Bi4Se3 (space group R-3m) by DFT (PBEsol) -> cell volume (hexagonal axes) 622.0 Å³, number of formula units Z 3, volume per atom 29.62 Å³
rhombohedral AgSbTeS (space group No. 160) by vdW-DF3-opt2 -> cell volume (hexagonal axes, Z = 3) 291.7 Å³, volume per atom 24.31 Å³
cubic Cs2SiH6 (space group No. 225) by DFT (r2SCAN) -> cell volume 619.2 Å³, number of formula units Z 4
rhombohedral In4AlP3As2 (space group No. 160) by PET-OMat-S (machine-learned potential) -> cell volume (hexagonal axes) 793.8 Å³, number of formula units Z 3
Ti3Zn (space group Pm-3n) by HISS -> cell volume 128.1 Å³, number of atoms in the cell 8
orthorhombic AgAlSe2 (space group No. 72) by hybrid DFT (HSE06) (remark: doubtful: it relaxed to a cell whose proportions differ from the given one's by over 8%) -> cell volume 433.5 Å³, number of formula units Z 4, volume per atom 27.09 Å³
tetragonal CoNiSi4 (space group No. 123) by r2SCAN+rVV10 -> cell volume 75.46 Å³, number of atoms in the cell 6
orthorhombic Ta2O5 (space group No. 59) by SevenNet-0 (machine-learned potential) -> cell volume 198.1 Å³, number of atoms in the cell 14
LiBiF4 (space group I41/a) by r2SCAN+rVV10 -> cell volume (24 atoms) 307.2 Å³
trigonal BaGe2 (space group No. 164) by DFT (PBEsol) -> cell volume (Z = 1) 80.81 Å³
Bi2Rh2O7 pyrochlore by DFT (r2SCAN) -> cell volume (88 atoms) 1088 Å³
hexagonal Ta3GeC2 (space group No. 194) by DFT (r2SCAN) -> cell volume 156.8 Å³, number of atoms in the cell 12